DFT results

At the r²SCAN+rVV10 level, Co5PdSe12 (space group C2/m) shows a unit cell volume (Z = 2) of 669.6 Å³.
At the PBE level, hexagonal K₂CO₃ (potassium carbonate) (space group #194) shows a unit cell volume of 207.0 Å³, a number of atoms in the cell of 12 and a volume per atom of 17.25 Å³.